Computed values

At the r²SCAN+rVV10 level, LaSiI (P-3m1) shows a barrier to sliding of 1.28 meV/Å² and a barrier to sliding, at the harder gap if there are two of 1.28 meV/Å².
At the optB88-vdW level, a 2D sheet of Sb₂SeTe₂ (R3m, #160) (1 layer thick) shows a cleavage energy of 0.43 J/m2.
According to r2SCAN, KLi₂Be₃P₃ (P2₁/m, #11) has a computed band gap of 1.70 eV.
At the PBEsol, with HSE06's band energies level, NaNbSe₂ (P6₃/mmc, #194) (carriers: electrons) shows an electron mobility from full matrix elements, along the best axis of 180 cm²/(V s), an electron mobility in the basal plane, where the crystal is tetragonal, trigonal or hexagonal of 120 cm²/(V s), an electron mobility along c, where the crystal is tetragonal, trigonal or hexagonal of 180 cm²/(V s), a weighted electron mobility of 370 cm²/(V s), a momentum relaxation time of electrons of 46 fs and a size of the Seebeck coefficient with 10¹⁸ electrons per cm³, by that model of 530 μV/K.
At the LDA level, MgNb₂N₄ (Cc, #9) (compare: mixture) shows a volume in LDA of 11.91 Å³ per atom and a formation energy in LDA of -1.205 eV per atom.
At the SevenNet-0 (machine-learned potential) level, a neutral Li interstitial in SnGeO2 (P4/nmm) (32-atom cell, from the pure elements) (remark: doubtful: it includes the strain energy of another functional's geometry) shows a formation energy of -0.39 eV.
According to r²SCAN+rVV10, CaTe₂Br (P3̄m1, #164) has a computed least direct gap of 0.66 eV.
At the PBEsol level, Li₃MgCd₂P₃ (Imm2, #44) shows a formation energy of -0.57 eV/atom.
At the r2SCAN level, RbSrNb₂O₆ (P4/mmm, #123) shows a net magnetic moment of 0.00 μB/atom.
At the r2SCAN level, BaSrFe₂O₆ (P4/mmm, #123) (remark: the magnetic order is undecided) shows a largest atomic moment of 3.23 μB, a magnetisation of 0.79 T, a size of the spin polarisation at Fermi level of 54 % and a lead of parallel spins over the best other order of 3 meV per magnetic atom.
According to r2SCAN, Co₂Ni₂PdZn₅ (P4/mmm, #123) has a largest atomic moment of 1.66 μB, a magnetisation of 0.32 T, a size of the spin polarisation at Fermi level of 13 % and a lead of parallel spins over the best other order of 11 meV per magnetic atom.
According to PBE, Ta2WNi2B (Cmcm) has a net magnetic moment of 0.00 μB/atom.
According to r²SCAN+rVV10, CsNbI6 (F-43m) has a volume of 46.0 Å³/atom.
At the r²SCAN+U level, MnPO4 (I-4) shows a density of 3.15 g/cm³. Measurements on MnPO4 (purpurite, Pnma) find a density of 3.4 g/cm³.
According to PBE+D4, Al5In3Ga4As12 (P1) (remark: doubtful: it includes the strain energy of another functional's geometry) has an energy of mixing from In2GaAs3 and Al2GaAs3 in the Cm structure of 4.387 meV/atom.
According to r²SCAN, for the best-conducting or the mean polarisation, Li₂ZnAl₂ (R3̄m, #166) has an energy of the lowest plasmon for the best-conducting or the mean polarisation of 13.66 eV.